DFT results

* Sr2AlSn (P2_1/m): DFT-r2SCAN orbital-resolved DOS at E_F for Sr 4d (eV⁻¹ per Sr atom) 0.42, orbital-resolved DOS at E_F for Al 3p (eV⁻¹ per Al atom) 0.70, orbital-resolved DOS at E_F for Sn 5s (eV⁻¹ per Sn atom) 0.005, orbital-resolved DOS at E_F for Sn 5p (eV⁻¹ per Sn atom) 0.27
* Fe2Rh7Pt2 (P-1): DFT-r2SCAN principal EFG component V_zz at the Fe site -0.91 ×10²¹ V/m², quadrupole asymmetry parameter for iron 0.41